1. RuRhPdPt (P4mm): r²SCAN Re εr at 633 nm wavelength -30, imaginary relative permittivity (2nk) at 633 nm 30
2. Ba2PdO2F2 (I4/mmm): r²SCAN mean net atomic charge of Ba from Bader analysis 1.63 e, mean net atomic charge of Pd from Bader analysis 0.77 e, mean net atomic charge of O from Bader analysis -1.16 e, mean net atomic charge of F from Bader analysis -0.85 e
3. Hf2ZrCu9 (R-3m): r²SCAN shortest Cu–Cu bond length 2.44 angstrom, nearest-neighbour Hf–Cu distance 2.79 angstrom, nearest-neighbour Zr–Cu distance 2.84 angstrom
4. FeAsO₄ (P3₁21): r2SCAN+U shifted to the HSE06 gap long-wavelength index of refraction 1.76, electronic dielectric constant 3.11, refractive index n (λ = 589 nm) 1.80, Δn (long-wavelength limit) 0.034, birefringence (λ = 589 nm) 0.039, Abbe value 26
5. ordered PdGa₀.₂₅Al₀.₇₅ (R-3m): r²SCAN elastic shear modulus 52.0 GPa, Young's modulus 142 GPa, Poisson coefficient 0.36, crystallographic density Dx 8.39 g/cm3, inverse volume compressibility 170 GPa, universal anisotropic index 1.9
6. Sr3SbAs (Pmmn): r2SCAN+rVV10 bulk modulus B0 36 GPa
7. Eu₇Cl₂F₁₂ (P-6): r2SCAN and HSE06 stiffness coefficient c11 119 GPa, stiffness coefficient c12 57.1 GPa, stiffness coefficient c13 48.9 GPa, stiffness coefficient c33 109 GPa, stiffness coefficient c44 32.1 GPa
8. Hf₂Sn₃S₂Se₈ (P3m1): r2SCAN0 calculated minimum direct band gap 2.607 eV
9. NiSn(SO₄)₂ (C2/m): r2SCAN+U cell volume per atom 12.8 Å3/atom
10. CePdI₆ (P-31m): r2SCAN+rVV10 Ce spin moment magnitude (with SOC) 0.23 Bohr magnetons, Pd spin moment magnitude (with SOC) 0.82 Bohr magnetons
11. UNi₂P₂ (I4/mmm), neutral point defect Ni_P, 25-atom cell, chemical potentials of the pure elements: r²SCAN (remark: doubtful: it includes the strain energy of another functional's geometry) formation energy 0.57 eV
12. Ni2CuSe6 (C2/m), -1% uniaxial strain along [010]: HSE12 calculated band gap Eg 0.00 eV